First-principles data

Calculations on SnGeO2 (P4/nmm) with DFT-LDA yield a volume of the unit cell of 117.3 Å³ and a number of formula units Z of 2.
Calculations on LaHTeSe (Pm) with MACE-MPA-0 (machine-learned potential) yield a unit cell volume of 224.1 Å³ and a number of formula units Z of 2.
With MACE-MPA-0 (machine-learned potential), we obtain for Sc2IrAg (P4/mmm) a unit-cell volume of 72.31 Å³ and a number of formula units Z of 1.
With HISS, we obtain for Ti5WCo4 (P4/mmm) a conventional cell volume of 133.4 Å³ and a number of formula units Z of 1.
With r2SCAN meta-GGA, we obtain for Na3H(OH)2 (Cm) a conventional cell volume of 172.6 Å³ and a number of atoms in the cell of 16.
With r2SCAN meta-GGA, we obtain for In2Ti2Ta2N3 (R-3m) a volume of the conventional unit cell (hexagonal axes, Z = 3) of 366.7 Å³.
With PET-OMat-S (machine-learned potential), we obtain for Cs2NaLiTe2 (P-4m2) a unit-cell volume of 234.0 Å³ and a number of formula units Z of 1.
Calculations on Ti5FeCo6 (Immm) with r2SCAN meta-GGA yield a cell volume of 312.2 Å³ and a number of formula units Z of 2.